formula & space group & method & result \\
\hline
Br$_{6}$K$_{2}$LiNi & R$\bar{3}$m & r2SCAN+U+rVV10 & Ni–Br nearest-neighbor distance 2.50 Å; Li–Br nearest-neighbor distance 2.62 Å; K–Br nearest-neighbor distance 3.49 Å \\
CaHfO$_{8}$P$_{2}$ & P$\bar{3}$m1 & r²SCAN & P–O nearest-neighbor distance 1.49 Å; Hf–O nearest-neighbor distance 2.05 Å; Ca–O nearest-neighbor distance 2.56 Å \\
AlB$_{8}$Nb$_{2}$Ta & P6/mmm & r²SCAN & closest B–B contact distance 1.76 Å; Al–B nearest-neighbor distance 2.39 Å; Nb–B nearest-neighbor distance 2.41 Å; Ta–B nearest-neighbor distance 2.42 Å \\
Al$_{3}$Dy & R$\bar{3}$m & r²SCAN & closest Al–Al contact distance 2.71 Å; Dy–Al nearest-neighbor distance 3.01 Å \\
GdO$_{8}$P$_{2}$Rb$_{3}$ & P$\bar{3}$m1 & r²SCAN & P–O nearest-neighbor distance 1.51 Å; Gd–O nearest-neighbor distance 2.28 Å; Rb–O nearest-neighbor distance 2.71 Å \\
As$_{6}$HfSc$_{2}$Sr$_{3}$ & C2/m & r2SCAN+rVV10 & Hf–As nearest-neighbor distance 2.73 Å; Sc–As nearest-neighbor distance 2.77 Å; Sr–As nearest-neighbor distance 3.09 Å \\
Pd$_{12}$Y$_{3}$Zr & P4/mmm & r²SCAN & closest Pd–Pd contact distance 2.80 Å; Zr–Pd nearest-neighbor distance 2.80 Å; Y–Pd nearest-neighbor distance 2.88 Å \\
ScAu3Al7 & R-3c & r²SCAN & Au–Al nearest-neighbor distance 2.55 Å; Sc–Au nearest-neighbor distance 3.20 Å \\
Ir$_{2}$Ni & P$\bar{3}$m1 & r²SCAN & Ni–Ir nearest-neighbor distance 2.58 Å \\
Ni$_{7}$Zr$_{2}$ & C2/m & r²SCAN & closest Ni–Ni contact distance 2.32 Å; Zr–Ni nearest-neighbor distance 2.69 Å \\
LaY5Al6 & Immm & r²SCAN & Y–Al nearest-neighbor distance 3.06 Å; La–Al nearest-neighbor distance 3.24 Å \\
GaNi$_{14}$Si & P4/mmm & r²SCAN & closest Ni–Ni contact distance 2.44 Å; Ni–Si nearest-neighbor distance 2.46 Å; Ni–Ga nearest-neighbor distance 2.48 Å \\
Sr3PtAu2 & Cmmm & r²SCAN & Sr–Pt nearest-neighbor distance 3.19 Å; Sr–Au nearest-neighbor distance 3.23 Å \\
C17H17BrO4 & P-1 & r2SCAN+rVV10 & C–H nearest-neighbor distance 1.08 Å; C–O nearest-neighbor distance 1.21 Å; closest C–C contact distance 1.33 Å; C–Br nearest-neighbor distance 1.90 Å \\
CoIn$_{3}$La$_{3}$Sn$_{2}$ & P$\bar{6}$2m & r²SCAN & Co–In nearest-neighbor distance 2.90 Å; La–Co nearest-neighbor distance 3.00 Å; In–Sn nearest-neighbor distance 3.09 Å \\
Ba2Pt5Ge4 & Cmce & r²SCAN & Pt–Ge nearest-neighbor distance 2.47 Å; Ba–Pt nearest-neighbor distance 3.35 Å \\